Calculated properties

| Formula | Symmetry | Functional | Mean Bader charge (Cs) [e] | Mean Bader charge (Co) [e] | Mean Bader charge (Cl) [e] |
|---|---|---|---|---|---|
| CsCoCl3 (cesium cobalt trichloride) | P6_3/mmc | r2SCAN+U+rVV10 | 0.88 | 1.25 | -0.71 |